* α-zirconium chloronitride: rVV10 volume of the conventional unit cell (Z = 2) 119.0 Å³, volume per atom 19.84 Å³
* Cd4MgS3Te2 (R3m): DFT-PBEsol volume of the conventional unit cell (hexagonal axes) 843.1 Å³, number of formula units Z 3, volume per atom 28.10 Å³